crystal & symmetry & method & mean atomic volume [Å³ per atom] \\
\hline
hexagonal CoAuSe$_{2}$ & P6$_{3}$/mmc, No. 194 & r2SCAN & 19.7 \\